Computed values

Au3Ge4La2Mg in P-4m2 by DFT-r2SCAN → DOS at EF with SOC 0.37 per eV per atom
K8As2Te in Immm by r2SCAN+rVV10 → shortest K–As distance 3.37 Å, smallest potassium–potassium separation d_min 3.40 Å, shortest K–Te distance 3.52 Å
CoCuFeGe2 in Pmma, Li on the Cu site (Li_Cu), 25% Li by DFT (LDA) → density of electronic states g(E) within roughly 0.4 eV on either side of the Fermi level 0.654 states/eV per atom
In3La3Pt2Zn in P-62m by DFT-r2SCAN → number of electrons in occupied 5d states per La atom 2.2, La 5d-band center vs. EF (occupied states) -2.49 eV, number of electrons in occupied 4f states per La atom 0.2, La 4f-band center vs. EF (occupied states) -1.83 eV, number of electrons in occupied 5d states per Pt atom 8.9, Pt 5d-band center vs. EF (occupied states) -3.24 eV
ordered Mg0.5Zn0.5S in Cm, hole-type charge carriers by r2SCAN with spin–orbit coupling → Seebeck coefficient (1e+18 cm⁻³ doping, 600 K) 732 uV/K, Seebeck coefficient (1e+19 cm⁻³ doping, 600 K) 534 uV/K, Seebeck coefficient (1e+20 cm⁻³ doping, 600 K) 338 uV/K, Seebeck coefficient (1e+21 cm⁻³ doping, 600 K) 155 uV/K
LaRhSn3 in P2/m by DFT-r2SCAN → reflectance (λ = 450 nm) 45 %, reflectance (λ = 550 nm) 46 %, reflectance (λ = 633 nm) 49 %, reflectance (λ = 650 nm) 49 %
Ba2BiNSr in P4/mmm by r2SCAN+rVV10 → bulk modulus B 43 GPa
Dy4Sb3 in I-43d by DFT-r2SCAN → SC gap with 4f magnetism ignored 0.21 meV, relative spread of the superconducting gap, neglecting 4f magnetic moments 30 %, London magnetic penetration depth with 4f moments neglected 100 nm, SC coherence length (4f electrons treated as nonmagnetic) 160 nm, phonon-enhanced Sommerfeld coefficient 25 mJ/(K² mol of formula units), N_↑(EF) + N_↓(EF) 0.95 per eV per atom
PbS2Ta in P63/mmc by DFT-r2SCAN → mean Bader basin volume V_Bader of Pb 29.5 Å3, mean Bader basin volume V_Bader of Ta 13.2 Å3, mean Bader basin volume V_Bader of S 22.5 Å3
Ca5Al2P6 in Pbam, C on P's site, site 4g at 0.16 0.81 0, in the growth that favours it most by r2SCAN with HSE06 band edges (remark: further charges may be stable) → formation energy for EF in the middle of the band gap 2.86 eV
AcPuO5 in Immm by DFT-r2SCAN → ΔE_hull 41 meV/atom, cohesion energy 5.89 eV/atom, density 7.32 g/cm³, SOC-corrected formation energy -2.978 eV/atom
IrAsSe in Pca21 by r2SCAN with spin–orbit coupling → Seebeck coefficient S of the undoped material at 900 K -181 uV/K
BiCaZr in P4/nmm by r2SCAN+rVV10 → 400–700 nm absorption cross section per volume of a sphere in water in the small-particle limit 12 μm²/μm³, 700–1350 nm absorption cross section per volume of a sphere in water in the small-particle limit 4.3 μm²/μm³
P2Pt5(001) slab in C2/c, 7.3 Å film by r2SCAN+SOC (remark: doubtful: it includes the strain energy of another functional's geometry) → surface energy 1.39 J/m^2
Cd2GeSiP4 in I-4 by DFT-r2SCAN → modulus of rigidity 40.5 GPa, tensile modulus 104 GPa, transverse contraction ratio 0.28, density 4.27 g/cm³, bulk modulus B 78.2 GPa, universal anisotropy 0.69
InMg2Pt2Sc5 in P4/mbm by DFT-r2SCAN → DOS at EF with SOC 0.71 per eV per atom
BaHBrCl in Pm, at 2 GPa by SevenNet-l3i5 (machine-learned potential) (remark: without LO-TO splitting) → highest optical phonon frequency at Γ 4270 cm^-1
Ag5BiTe6 in C2/m by r2SCAN+rVV10 → number of electrons in occupied 4d states per Ag atom 9.8, Ag 4d-band center vs. EF (occupied states) -4.43 eV, number of electrons in occupied 6s states per Bi atom 1.9, Bi 6s-band center vs. EF (occupied states) -10.95 eV, number of electrons in occupied 6p states per Bi atom 2.7, number of electrons in occupied 5s states per Te atom 1.9
FeNNa in P21/c by r2SCAN with spin–orbit coupling → orbital moment μL of Fe with magnetisation parallel to [1 0 −2] 0.038 μ_B, orbital moment μL of N with magnetisation parallel to [1 0 −2] 0.003 μ_B, Fe orbital magnetic moment (spin quantization axis along b) 0.027 μ_B, N orbital magnetic moment (spin quantization axis along b) -0.001 μ_B
Ba2MnS3 in Cmcm by r2SCAN+rVV10 → ΔE_hull 92 meV/atom, cohesion energy 4.81 eV/atom, density 4.04 g/cm³
CGe4Si7 in R3, neutral Si-site vacancy (V_Si) (site 3 of 5), 24-atom cell by DFT (LDA) (remark: doubtful: the moment doesn't fit the electron count, so bands are partly filled on this k-mesh) → net spin magnetic moment per cell 0.509 μ_B, largest local magnetic moment (spin contribution) 0.260 μ_B
BaTiO3(100) [P4mm]/HgCdTe2(001) [P-4m2] [zincblende (100)] heterointerface by r2SCAN+rVV10 with HSE06 band edges → VBM of the film relative to the substrate -2.40 eV, CBM of the film relative to the substrate 0.456 eV
AuI4Li2Na in I-42m by WC → elastic Debye temperature θD 70.75 K
CuO2Rb(100) slab in Cmcm, 9.7 Å film by DFT-HSE06 → calculated energy gap 2.63 eV
Ge2Ni3Zr in C2/m, no spin by r2SCAN+rVV10 → calculated energy gap 0.00 eV
C7H7BBr2O4 in P-1 by r2SCAN+rVV10 → electric field gradient Vzz at B 3.11 ×10²¹ V/m², EFG asymmetry parameter η at the B site 0.21, B quadrupolar coupling constant CQ (absolute value) 3.06 MHz, frequency of the uppermost B NQR line 1.54 MHz
MnO2(100) [P42/mnm]/MgAl2C2(0001) [P-3m1] by r2SCAN+rVV10 → work per unit area to separate the interface into two free surfaces 2.53 J/m^2, d_min (film–substrate) 1.77 Å
BaMnO3 in P63cm by r2SCAN+U → electron DOS effective mass 6.6 m₀, effective density of states in the conduction band at 300 K 4.2e+20 per cm³, separation between the lowest conduction band and the next one of the same spin 0.00 eV, effective hole mass 4.3 m₀, density-of-states mass md* for holes 4.7 m₀, hole effective density of states (Nv) at 300 K 2.5e+20 per cm³
AsBaBi in C2/m by r2SCAN+rVV10 → Bi quadrupolar coupling constant CQ (absolute value) 488 MHz, frequency of the uppermost Bi NQR line 77.8 MHz, electric field gradient Vzz at As 32.4 ×10²¹ V/m², EFG asymmetry parameter η at the As site 0.14, As quadrupolar coupling constant CQ (absolute value) 244 MHz, frequency of the uppermost As NQR line 122 MHz
Pt6ScTi in P4/mmm by DFT-r2SCAN → stiffness matrix element C11 346 GPa, stiffness matrix element C12 186 GPa, stiffness matrix element C13 184 GPa, stiffness matrix element C33 347 GPa, stiffness matrix element C44 132 GPa, stiffness matrix element C66 134 GPa
K3Sb2Te6Y in C2/m by r2SCAN+rVV10 shifted to the HSE06 gap → calculated onset energy in excess of the band gap Eg 0.18 eV, absorption threshold for vertical transitions at α = 10 μm⁻¹ 2.11 eV, theoretical maximum power conversion efficiency of a 0.5 μm thick solar cell from direct absorption 19.1 %
BrClHY in P-6m2 by r2SCAN+rVV10 shifted to the HSE06 gap → absorption threshold for vertical transitions at α = 1 μm⁻¹ 4.92 eV, calculated onset energy in excess of the band gap Eg 0.03 eV, absorption threshold for vertical transitions at α = 10 μm⁻¹ 5.03 eV, direct-transition absorption coefficient α(589 nm) 0.00 per μm, theoretical maximum power conversion efficiency of a 0.5 μm thick solar cell from direct absorption 0.0 %